DFT results

Co₀.₆₁Ti₀.₁₈Zr₀.₁₁Hf₀.₁ glass | r2SCAN meta-GGA (remark: a learned potential made the glass; this method failed its lab check) | vibrational thermal conductivity at 300 K: 0.65 W/(m K)
amorphous Co63Fe26B11 | r2SCAN meta-GGA (remark: a learned potential made the glass; this method failed its lab check) | vibrational thermal conductivity at 300 K: 0.97 W/(m K)
Co₀.₇₁Ta₀.₁₈Si₀.₁₁ glass | r2SCAN meta-GGA (remark: a learned potential made the glass; this method failed its lab check) | vibrational thermal conductivity at 300 K: 0.64 W/(m K)